## Ga [No. 205]
r²SCAN-L results
unit-cell volume: 151.9 Å³
number of atoms in the cell: 8

## Cr5Mo2 [I4/mmm]
PBEsol results
volume of the conventional unit cell (Z = 2): 173.7 Å³

## C3 Cd1 Ti4 [No. 194]
PET-OMAD-S (machine-learned potential) results
conventional cell volume: 196.2 Å³
number of atoms in the cell: 16

## BaTi2O5 [Pnma]
r²SCAN results
unit cell volume: 451.2 Å³
number of formula units Z: 4

## Ge1 N8 Si5 [No. 166]
r²SCAN results
conventional cell volume (hexagonal axes): 359.3 Å³
number of formula units Z: 3
volume per atom: 8.554 Å³

## Ru3 Ti1 [No. 221]
PET-OMat-S (machine-learned potential) results
unit-cell volume: 57.08 Å³
number of formula units Z: 1

## Ca1 Mg2 N4 W1 [No. 31]
r²SCAN results
unit-cell volume (16 atoms): 224.5 Å³

## ScInN [R-3m]
PBEsol results
cell volume V (hexagonal axes, Z = 6): 337.5 Å³

## Sr1 Zn3 [No. 166]
PBEsol results
volume of the conventional unit cell (hexagonal axes): 263.0 Å³
number of formula units Z: 3
volume per atom: 21.92 Å³

## C5 Si4 Sn1 [No. 119]
PET-MAD-S 1.6 (machine-learned potential) results
unit cell volume (20 atoms): 227.7 Å³
volume per atom: 11.39 Å³

## Au1 In4 Ir1 Sr2 [No. 6]
PBEsol results
conventional cell volume: 193.5 Å³
number of formula units Z: 1
volume per atom: 24.19 Å³

## FeNiAs [P-62m]
SevenNet-0 (machine-learned potential) results
cell volume V: 112.3 Å³
number of atoms in the cell: 9